Simulation summary

* 4H-ZnS: PET-MAD-S 1.6 (machine-learned potential) volume of the unit cell (8 atoms) 156.7 Å³